crystal  space group  method  estimated depth of Ce³⁺'s 5d level below the conduction band [eV]
CaY2BeO5  Pna21  PBEsol, at the ground state's structure  0.11
Ca3Ga2Si3O12  Ia-3d  PBEsol, at the ground state's structure  0.75